Computed values

Formula	Symmetry	Functional	Result
BiCuNi2O6	R3, #146	r²SCAN+U+rVV10	unit-cell volume (hexagonal axes) 319.2 Å³; number of formula units Z 3
zinc-blende germanium carbide	F-43m, #216	PBE+D3(BJ)	unit cell volume (8 atoms) 96.46 Å³; volume per atom 12.06 Å³
Hf3Os2Ir	P-3m1, #164	r2SCAN meta-GGA	cell volume V 103.1 Å³; number of formula units Z 1
Cs2CuO3	C2/m, #12	r2SCAN meta-GGA	unit cell volume 573.6 Å³; number of formula units Z 4
BeZn4S3Se2	R3m	GGA-PBEsol	unit cell volume (hexagonal axes, Z = 3) 583.0 Å³
Sc3AlO	Pm-3m, #221	r2SCAN meta-GGA	conventional cell volume (5 atoms) 83.51 Å³
Li3MgZn6Al2	R3m, #160	HSE06 hybrid DFT	conventional cell volume (hexagonal axes) 595.6 Å³; number of atoms in the cell 36
Tl2Hf5N3	R-3m	r2SCAN meta-GGA	unit cell volume (hexagonal axes) 475.2 Å³; number of atoms in the cell 30
Sr2CaO2I2	C2/m	GGA-PBEsol	volume of the unit cell (Z = 2) 365.0 Å³
Mg2HgZnTeS3	Cm, #8	r2SCAN meta-GGA	volume of the conventional unit cell 397.7 Å³; number of formula units Z 2
MgHg2Hf3Ti3Ag3	Cmm2, #35	HSE06 hybrid DFT	cell volume V (Z = 2) 462.8 Å³
Mg2Au2Ga	P4/mbm	r2SCAN meta-GGA	cell volume (Z = 2) 185.2 Å³
Ta3Pt3Cu4	P3m1, #156	GGA-PBEsol	volume of the unit cell 146.8 Å³; number of atoms in the cell 10
TiTaN2	I4_1/amd, #141	PET-OMAD-S (machine-learned potential)	conventional cell volume (16 atoms) 158.6 Å³
HfZr2SnS8	Cm, #8	r²SCAN+D3(BJ)	unit cell volume 546.2 Å³; number of atoms in the cell 24
Ir3Pd	Pm-3m, #221	DFT-LDA	volume of the conventional unit cell 55.64 Å³; number of atoms in the cell 4; volume per atom 13.91 Å³
Fe3Ir4Ga	Im-3m, #229	r2SCAN meta-GGA	unit-cell volume (Z = 2) 215.7 Å³
Cs2Pb2O3	I2_13, #199	r2SCAN meta-GGA	unit-cell volume 759.9 Å³; number of formula units Z 4; volume per atom 27.14 Å³
BAl6N6As	R3m, #160	PET-OMAD-S (machine-learned potential)	cell volume (hexagonal axes) 472.1 Å³; number of atoms in the cell 42
Ti3Fe2Ga3	P-62m, #189	GGA-PBEsol	conventional cell volume 111.7 Å³; number of atoms in the cell 8; volume per atom 13.96 Å³
TiTaAuC	R3m, #160	GGA-PBEsol	cell volume V (hexagonal axes, Z = 3) 168.3 Å³; volume per atom 14.02 Å³
Hf4P	Pm-3m, #221	DFT-LDA	volume of the conventional unit cell (Z = 1) 107.5 Å³
MgMoIr2	P4/mmm, #123	PET-MAD-S 1.6 (machine-learned potential)	cell volume V 59.39 Å³; number of formula units Z 1
Al4As3	R-3m, #166	GGA-PBE	volume of the unit cell (hexagonal axes, Z = 3) 403.8 Å³
aluminum antimonide	P6_3/mmc, #194	HSEsol	cell volume V (4 atoms) 90.60 Å³
KMgPuBr6	P-31c	r²SCAN+U	unit cell volume 641.5 Å³; number of atoms in the cell 18; volume per atom 35.64 Å³
InAlGa2AsSb3	Pm, #6	HSE06 hybrid DFT	conventional cell volume (8 atoms) 231.0 Å³
MgCu2O4	I41/amd	GGA-PBE	volume of the unit cell 336.7 Å³; number of atoms in the cell 28
TiNbWAl9	Fmm2, #42	GGA-PBEsol	unit cell volume (48 atoms) 732.5 Å³
LuAlO3	Imma	rev-vdW-DF2	unit cell volume 201.1 Å³; number of formula units Z 4
Li2NbBiO6	R-3	GGA-PBEsol	conventional cell volume (hexagonal axes, 30 atoms) 336.6 Å³; volume per atom 11.22 Å³
Hg2Cd2SeTe3	Pmmm, #47	r2SCAN meta-GGA	cell volume V 216.2 Å³; number of formula units Z 1; volume per atom 27.03 Å³